{"formula": "Hf4Fe2PdPtSb4", "sg": "I-4", "xc": "PBEsol", "K0 [GPa]": 150}